DFT results

formula; symmetry; theory; result
M-type hexaferrite BaFe₁₂O₁₉; -; DFT-LDA; energy of formation -1.65 eV/atom
Ni₆AlSi; P4/mmm; r²SCAN; "density 7.92 g/cm³; energy above competing phases -1 meV/atom; cohesive energy 4.95 eV/atom; states at Fermi level 0.66 per eV per atom"